Computed values

* Li3Sb (space group Fm-3m), temperature: 600, bands: hse06, doping: 21: Boltzmann transport at a constant relaxation time (r2SCAN's bands fitted to HSE06's, with spin-orbit coupling) Seebeck coefficient with 10²¹ holes per cm³ at 600 K from the bands alone 75 μV/K, conductivity mass with 10²¹ holes per cm³ at 600 K 0.52 mₑ, complexity factor with 10²¹ holes per cm³ at 600 K 3.9, peak power factor with holes at 600 K for 10 fs 33.7 μW/(cm K²), peak power factor with holes at 600 K for 10 fs along the best axis 33.7 μW/(cm K²), ratio of the best axis's peak power factor with holes at 600 K to the worst axis's at that doping 1.0